DFT results

Compound  Space group  Functional  Calculated E_gap [eV]
RbLa2CuW4O16  P1  HSEsol  3.0
TiMo2Se6  P3m1, #156  HSE06+D3(BJ)  0.0
GaAlB2N4  R3m, #160  optB86b-vdW  2.7
Rh3CuB2  C2/m, #12  DFT-r2SCAN  0.0